r2SCAN+rVV10 predicts that Rb<sub>3</sub>NaU<sub>3</sub>S<sub>8</sub> (R-3m) has a formation enthalpy of -1.7 eV atom⁻¹.
vdW-DF3-opt2 gives NbW<sub>2</sub>Ir<sub>3</sub> (P4/mmm) a formation enthalpy of -0.4 eV atom⁻¹.